Calculated properties

C11H17NO9Zn (space group No. 1) was studied in r2SCAN+rVV10, where its electron occupation of the 2p subshell per carbon atom equals 2.6, its centre of gravity of the occupied C 2p states with respect to the top of the valence band equals -4.61 eV, its electron occupation of the 2p subshell per oxygen atom equals 4.9 and its centre of gravity of the occupied O 2p states with respect to the top of the valence band equals -3.48 eV. Y2RuZn6 (space group No. 164) was studied in r²SCAN, where its wavelength of the reflectance dip equals 740 nm and its reflectance at the dip equals 55 %. Within PET-MAD-S 1.6+D3(BJ) (machine-learned potential), As4S5 (space group P21/m) (at 1 GPa) is found to have a lowest optical phonon frequency at Γ (imaginary shown as negative) of 34.14 cm⁻¹. La2Pd2Si (space group No. 71) was studied in r²SCAN, where its 450 nm reflectance equals 45 %, its 550 nm reflectance equals 52 %, its 633 nm reflectance equals 50 % and its 650 nm reflectance equals 50 %. Pd2AlBi (space group No. 123) was studied in r²SCAN, where its unscreened intraband plasma energy equals 6.35 eV, its minimum unscreened ħω_p over polarizations equals 4.96 eV, its lowest volume plasmon energy E_p equals 11.62 eV, its plasmonic figure of merit −ε′/ε″ at 633 nm equals 0.18, its α_s (opaque sample) equals 34 % and its visible light transmittance of a 10 nm film equals 18 %. Experiment gives MgTiO3 (R-3) a thermal conductivity of 6.7 W/(m K) (ceramic, 298 K, 1.7% porosity). Within r²SCAN, MgTiO3 (magnesium titanate) (space group No. 2) (T = 300 K) is found to have a lattice heat conductivity of 13 W m-1 K-1, a κ_L (isotopically pure) of 13 W m-1 K-1, a κ_ph with boundary scattering for 100 nm grains of 7.8 W m-1 K-1, a lattice thermal diffusivity α_L of 6.4 mm²/s, a C_V per unit volume of 2.10 MJ/(m³ K) and a heat-capacity-weighted phonon–phonon linewidth in per cent of frequency of 1.9. Within r2SCAN+rVV10, Tb(NO3)3 (space group No. 14) is found to have an electron effective mass parallel to the layers of 2.8 m0, a DOS effective mass m_d* of the conduction band of 3.4 m0, a N_c at 300 K of 1.6e+20 cm^-3, an energy separation to the next conduction band of 0.06 eV, a hole effective mass m_p* of 14 m0 and a m_h* (∥ layers) of 10 m0. LaFeRuGe2 (space group No. 119) was studied in r²SCAN, where its Ru-site V_zz equals -1.58 ×10²¹ V/m², its EFG asymmetry parameter η at the Ru site equals 0.26, its magnitude of e²qQ/h at the Ru site equals 17.5 MHz, its highest nuclear quadrupole resonance frequency of ruthenium equals 5.19 MHz, its Ge-site V_zz equals 8.57 ×10²¹ V/m² and its EFG asymmetry parameter η at the Ge site equals 0.09. Sc5ZrP6 (space group No. 12) was studied in r²SCAN, where its average volume of scandium atoms by Bader partitioning equals 10.5 Å³, its average volume of zirconium atoms by Bader partitioning equals 13.4 Å³ and its average volume of phosphorus atoms by Bader partitioning equals 26.4 Å³. Within r2SCAN with spin–orbit coupling, free carriers (electrons) in KCuS (space group No. 62) is found to have a maximum power factor divided by relaxation time at 600 K with a Seebeck coefficient magnitude of at least 100 μV/K of 14 ×10¹⁰ W/(m K² s). Within r2SCAN+rVV10 with HSE06 band edges, P21/m HfTe3(001) on Pa-3 FeS2(100) (remark: this method failed a lab check: a barrier's change between two metals on one substrate) is found to have a Schottky barrier to the conduction band of 0.925 eV and a Schottky barrier to the valence band of 1.31 eV. Within r²SCAN, Sr2CoScPO3 (space group No. 129) is found to have a Sr 4d partial density of states at the Fermi level per eV per Sr atom of 0.054, a Co 3d partial density of states at the Fermi level per eV per Co atom of 0.42, a Sc 3d partial density of states at the Fermi level per eV per Sc atom of 0.009, a P 3p partial density of states at the Fermi level per eV per P atom of 0.25 and an O 2p partial density of states at the Fermi level per eV per O atom of 0.004. Within HSE06 with spin–orbit coupling, holes in LaRhC2 (space group No. 76) is found to have a thermoelectric power at 300 K and a carrier density of 1e+18 cm⁻³ of 202 μV K⁻¹, a thermoelectric power at 300 K and a carrier density of 1e+19 cm⁻³ of 363 μV K⁻¹, a thermoelectric power at 300 K and a carrier density of 1e+20 cm⁻³ of 188 μV K⁻¹ and a thermoelectric power at 300 K and a carrier density of 1e+21 cm⁻³ of 35 μV K⁻¹. Within PET-OMat-S (machine-learned potential), Ta2NiAl3 (space group P63/mmc) is found to have a lowest optical phonon frequency at Γ (imaginary shown as negative) of 101.2 cm⁻¹. The (110) surface plane of BiMgGaS4 (space group No. 126) was studied in r2SCAN+rVV10, where its surface energy σ equals 0.40 J m⁻². Within r²SCAN, TiCo2Au (space group No. 123) is found to have a magnitude of the Ti spin magnetic moment with spin-orbit coupling of 0.70 Bohr magnetons, a magnitude of the Co spin magnetic moment with spin-orbit coupling of 1.12 Bohr magnetons and a total spin magnetic moment with spin-orbit coupling of 1.04 μB per formula unit.